crystal & symmetry & method & isochoric heat capacity (50 K) [J/(mol K)] & isochoric heat capacity (100 K) [J/(mol K)] & isochoric heat capacity (200 K) [J/(mol K)] & isochoric heat capacity (298 K) [J/(mol K)] & isochoric heat capacity (600 K) [J/(mol K)] & isochoric heat capacity (1000 K) [J/(mol K)] \\
\hline
monoclinic KLaGeS4 & P2_1, #4 & r2SCAN+rVV10 & 53.9 & 103.6 & 145.6 & 159.6 & 170.8 & 172.9 \\
trigonal Y6MnSi2S14 & P3, #143 & DFT (r2SCAN) & 110 & 288 & 453 & 511 & 557 & 568 \\
rhombohedral copper chromium disulfide (CuCrS2) & R3m, #160 & DFT (r2SCAN) & 20.4 & 48.8 & 79.2 & 89.2 & 97.2 & 98.8 \\
orthorhombic La3FeO7 & Cmcm, #63 & r2SCAN+U & 46 & 106 & 190 & 229 & 262 & 270 \\